{"compound": "Yb2O2Te", "space_group": "P-3m1", "system": "at 3 GPa", "method": "HSE06", "remark": "4f levels left out", "calculated minimum direct band gap [eV]": 1.153, "hole effective mass (harmonic mean over directions) [m₀]": 0.324, "modulus of rigidity (Hill average) [GPa]": 73.87, "VRH Young's modulus [GPa]": 186.0, "elastic stiffness c11 [GPa]": 212.4, "elastic stiffness c12 [GPa]": 87.33}
{"compound": "Pt₂RhCo₅", "space_group": "I4mm, tetragonal", "method": "r2SCAN", "crystal density [g/cc]": 12.9}